Computed values

At the r2SCAN with HSE06 band edges level, a Cl dopant on an O site in Bi4Ti3O12 (Pc) (Wyckoff site 2a, (x, y, z) = (0.22, 0.3, 0.19), atomic chemical potentials minimizing the defect formation energy) (remark: further charges may be stable) shows a midgap formation energy of 1.08 eV.
At the r2SCAN with HSE06 band edges level, a Na vacancy defect in NaPO3 (P-1) (2i site, fractional coordinates 0.06, 0.25, 0.28, growth regime where this defect forms most readily) (remark: further charges may be stable) shows a midgap formation energy of -0.36 eV.
According to r2SCAN+rVV10 with HSE06 band edges, Sb vacancy in GaAl3Sb4 (P-43m) (in the growth that favours it most) has a midgap formation energy of 3.29 eV.
According to r2SCAN with HSE06 band edges, a Co dopant on a Sn site in BaSn2O3 (C2/c) (growth conditions giving the lowest defect formation energy) (remark: further charges may be stable) has a midgap formation energy of 1.25 eV.
According to r2SCAN+rVV10 with HSE06 band edges, a Sr vacancy defect in Sr4As2O (I4/mmm) (Wyckoff position 4c at (0, 0.5, 0), growth conditions giving the defect its lowest formation energy) (remark: further charges may be stable) has a midgap formation energy of 0.97 eV.
At the r2SCAN with HSE06 band edges level, N on Ga's site in GaAl3N4 (P-43m) (in the growth that favours it most) shows a midgap formation energy of 9.19 eV.
According to r2SCAN+rVV10 with HSE06 band edges, an O vacancy defect in C20H14O2 (P-1) (μ_i fixed by the host's decomposition phases) has a midgap formation energy of 1.97 eV.
At the r2SCAN+rVV10 with HSE06 band edges level, interstitial H in SiSeS (Cmmm) (in the growth that favours it most) shows a midgap formation energy of 1.66 eV.
At the r2SCAN with HSE06 band edges level, a Ga interstitial in ordered In0.25Ga0.75N (Cm) (μ_i fixed by the host's decomposition phases) (remark: further charges may be stable) shows a midgap formation energy of 4.62 eV.
According to r2SCAN+rVV10 with HSE06 band edges, Cd vacancy in C12H12CdCl2N2O2 (P-1) (in equilibrium with the phases into which the crystal would decompose) (remark: further charges may be stable) has a midgap formation energy of 4.03 eV.
At the r2SCAN with HSE06 band edges level, a Si dopant on an Al site in Al5C3N (P6_3/mmc) (Wyck. 4e, frac. coords 0 0 0.15, defect's lowest-energy growth limit) shows a midgap formation energy of -0.35 eV.
At the r2SCAN with HSE06 band edges level, O vacancy in La(CO3)F (P-62m) (site 3g at 0.42 0 0.5, in the growth that favours it most) (remark: The perfect crystal gains by a distortion that a defect or a carrier set off in another calculation, so it is probably unstable at 0 K, and these numbers are for the undistorted form) shows a midgap formation energy of 1.96 eV.
According to r2SCAN+rVV10 with HSE06 band edges, a Sc interstitial in ScOCl (Pmmn) (growth conditions giving the lowest defect formation energy) (remark: further charges may be stable) has a midgap formation energy of -1.83 eV.
According to r2SCAN with HSE06 band edges, an O interstitial in Na2HgO2 (I4/mmm) (growth conditions giving the lowest defect formation energy) has a midgap formation energy of 2.15 eV.
According to r2SCAN with HSE06 band edges, a Cl dopant on an O site in SrSn(PO4)2 (C2/c) (at (0.05, 0.28, 0.1), Wyckoff 8f, defect E_form minimized over allowed chemical potentials) has a midgap formation energy of 0.94 eV.
According to r2SCAN with HSE06 band edges, As on Ge's site in Ba2Ge (Pnma) (in the growth that favours it most) (remark: further charges may be stable) has a midgap formation energy of -0.04 eV.